Simulation summary

r2SCAN+rVV10 gives tetragonal Pd₅SbSe₂ (I4/mmm, No. 139) an energy above hull of 69 meV/atom, a cohesive energy of 4.15 eV/atom, a states at Fermi level of 0.55 per eV per atom, an unenhanced Sommerfeld coefficient of 10.40 mJ/(mol K²), a density of 9.19 g/cm³ and a formation energy with spin-orbit coupling of -0.337 eV/atom.